{"formula": "SrPtGe3", "sg": "I4mm", "xc": "SOGGA", "formation energy [eV per atom]": -0.69}
{"formula": "BaSi4O9", "sg": "P321", "case": "O vacancy, site 6g at 0.11 0.79 0.33", "xc": "DD-RSH-CAM", "transition level above valence band (+2/0) [eV]": 5.32, "transition level below conduction band (+2/0) [eV]": 3.39, "transition level above valence band (0/-1) [eV]": 7.67, "transition level below conduction band (0/-1) [eV]": 1.04, "transition level above valence band (-1/-2) [eV]": 7.93, "transition level below conduction band (-1/-2) [eV]": 0.78}
{"formula": "CuPtPS2", "sg": "Cmc21", "case": "absolute temperature 600 K", "xc": "r2SCAN", "lattice thermal conductivity within one 100 nm grain (a) [W/(m K)]": 5.7, "lattice thermal conductivity within one 100 nm grain (b) [W/(m K)]": 1.6, "lattice thermal conductivity within one 100 nm grain (c) [W/(m K)]": 4.2}
{"formula": "Y2IrPdIn4", "sg": "Amm2", "xc": "r2SCAN", "mean Bader basin volume (Y) [Å³]": 16.7, "mean Bader basin volume (Ir) [Å³]": 26.8, "mean Bader basin volume (Pd) [Å³]": 23.4, "mean Bader basin volume (In) [Å³]": 22.9}
{"formula": "CuCl-IV", "observed": "CuCl (F-43m): cohesive energy 142.7 kcal/mol, or 3.094 eV per atom, density 4139 kg/m³", "xc": "r2SCAN", "energy above hull [meV/atom]": 77, "cohesive energy [eV/atom]": 3.13, "density [g/cm³]": 4.76}
{"formula": "Hg(OH)F", "sg": "P212121", "case": "absolute temperature 300 K", "xc": "r2SCAN", "frequency below which heat is carried (50%) [cm-1]": 38, "frequency below which heat is carried (90%) [cm-1]": 112}
{"formula": "CaAg2Ge", "sg": "Cmc21", "xc": "r2SCAN", "quadrupole coupling size (Ge) [MHz]": 21.8, "highest NQR line (Ge) [MHz]": 3.38}
{"formula": "BaPdGe2", "sg": "Pmmn", "xc": "r2SCAN", "states at the Fermi level per eV per atom of its element (Ba 5d)": 0.30, "states at the Fermi level per eV per atom of its element (Pd 4d)": 0.19, "states at the Fermi level per eV per atom of its element (Ge 4s)": 0.016, "states at the Fermi level per eV per atom of its element (Ge 4p)": 0.30}
{"formula": "tetragonal SnF2", "xc": "HSE06", "calculated least direct gap [eV]": 4.91, "calculated band gap with spin-orbit coupling [eV]": 4.18, "calculated least direct gap with spin-orbit coupling [eV]": 4.84}
{"formula": "Ba2SnTe3", "sg": "P-3m1", "xc": "HSE06", "calculated smallest direct gap [eV]": 1.954}
{"formula": "MgVO3", "sg": "Cmcm", "case": "-0.8% isotropic strain within the (100) plane", "xc": "PBEsol+U", "net magnetic moment [μB per atom]": 0.20}
{"formula": "CrB-type SrSi", "sg": "Cmcm", "xc": "r2SCAN", "resistivity at 300 K (a) [μΩ cm]": 50, "resistivity at 300 K (b) [μΩ cm]": 98, "resistivity at 300 K (c) [μΩ cm]": 24}
{"formula": "vertical ZrS3/GeH heterostructure of monolayers", "xc": "HSE06 with r2SCAN's spin-orbit shift", "remark": "unreliable, as it has next to no gap", "calculated lower sheet's gap [eV]": 1.952, "calculated upper sheet's gap [eV]": 2.013}
{"formula": "Pd2P2O7", "sg": "C2/m", "xc": "r2SCAN", "elastic constant (C11) [GPa]": 104, "elastic constant (C12) [GPa]": 59.3, "elastic constant (C13) [GPa]": 72.1, "elastic constant (C22) [GPa]": 280, "elastic constant (C23) [GPa]": 108, "elastic constant (C33) [GPa]": 129}
{"formula": "InGa3Al2P6", "sg": "P3m1", "xc": "DD-r2SCANH", "calculated band gap [eV]": 2.01}
{"formula": "Na3VO4·3H2O", "sg": "R3", "case": "absolute temperature 300 K", "xc": "r2SCAN", "lattice thermal conductivity [W/(m K)]": 1.7, "isotopically pure lattice thermal conductivity [W/(m K)]": 1.7, "lattice thermal conductivity in 100 nm grains [W/(m K)]": 1.6, "lattice thermal diffusivity [mm²/s]": 0.64, "isochoric heat capacity [MJ/(m³ K)]": 2.63, "heat capacity weighted anharmonic linewidth percent of frequency": 4.7}
{"formula": "Zn2Ga2Bi", "sg": "I4/mmm", "xc": "r2SCAN", "field gradient Vzz (Zn) [×10²¹ V/m²]": -3.62, "field gradient's asymmetry (Zn)": 0.00, "quadrupole coupling size (Zn) [MHz]": 10.7, "highest NQR line (Zn) [MHz]": 3.20, "field gradient Vzz (Ga) [×10²¹ V/m²]": 1.11, "field gradient's asymmetry (Ga)": 0.00}
{"formula": "Ga2SiS", "sg": "I-42d", "case": "substitutional Mn impurity at the Ga site", "xc": "r2SCAN with HSE06 band edges", "remark": "further charges may be stable", "zero phonon line (hole capture at charge -1) [eV]": 1.07, "relaxation energy (hole capture at charge -1) [eV]": 0.14, "mean phonon energy (hole capture at charge -1) [meV]": 29, "emission peak if radiative (hole capture at charge -1) [eV]": 0.93}
{"formula": "MoGe", "sg": "Pnma", "xc": "rMS-RPBEl", "remark": "doubtful: it includes the strain energy of another functional's geometry", "formation energy [eV per atom]": -0.07}
{"formula": "ordered Ba0.5Sr0.5In2P2", "sg": "P2/m", "xc": "evGW0@r2SCAN", "calculated band gap [eV]": 0.73}
{"formula": "Sc3Y2GaN6", "sg": "P-6m2", "xc": "r2SCAN", "mean electronic relative permittivity": 6.676, "long-wavelength refractive index (mean over directions)": 2.584}
{"formula": "ScAgP2Se6", "sg": "P-31c", "case": "nanosheet, N = 3 layers", "xc": "HSE06+D3", "cleavage energy [J/m²]": 0.22}
{"formula": "CrMoCN (11-20)", "sg": "P3m1", "case": "4.2 Å thick film", "xc": "BEEF-vdW", "work function [eV]": 4.43}
{"formula": "La3Ge2Si2", "sg": "C2/m", "xc": "r2SCAN, for its lowest face", "surface energy [J/m²]": 0.80, "work function [eV]": 2.31}
{"formula": "Y3RhAg2", "sg": "P-3m1", "xc": "r2SCAN", "volume [Å³ per atom]": 22.4}
{"formula": "ZrTeS", "sg": "R3m", "xc": "r2SCAN+rVV10", "elastic constant (C11) [GPa]": 96.7, "elastic constant (C12) [GPa]": 23.2, "elastic constant (C13) [GPa]": 11.3, "elastic constant (C33) [GPa]": 30.8, "elastic constant (C44) [GPa]": 5.4, "elastic constant (C14) [GPa]": -1.0}
{"formula": "Er2Si2O7", "sg": "P21/c", "observed": "density 5.82 g/cm³ (type D (monoclinic), powder, 293 K, pycnometer)", "xc": "r2SCAN+rVV10", "density [g/cm³]": 6.08, "energy above competing phases [meV/atom]": -24}
{"formula": "SrNb8O14", "sg": "Pbam", "xc": "HSE06", "calculated least direct gap [eV]": 0.92}
{"formula": "K2HfCl8", "sg": "C2/m", "xc": "r2SCAN+rVV10", "energy above hull [meV/atom]": 56, "cohesive energy [eV/atom]": 3.61, "density [g/cm³]": 2.59, "formation energy with spin-orbit coupling [eV/atom]": -1.882}
{"formula": "Ti2VFe3", "sg": "P4/mmm", "xc": "r2SCAN", "permittivity at 633 nm (ε1)": 1.4, "permittivity at 633 nm (ε2)": 19}
{"formula": "C8H24Cl2N2O", "sg": "C2/c", "xc": "r2SCAN+rVV10", "elastic constant (C11) [GPa]": 20.2, "elastic constant (C12) [GPa]": 6.9, "elastic constant (C13) [GPa]": 14.1, "elastic constant (C22) [GPa]": 29.7, "elastic constant (C23) [GPa]": 12.9, "elastic constant (C33) [GPa]": 25.0}
{"formula": "RhSi3P3 (100)", "sg": "P21", "case": "top layer a half layer of Si, then P, P, Si and Si, from the bulk band edges", "xc": "HSE06", "surface ionization energy [eV]": 5.69}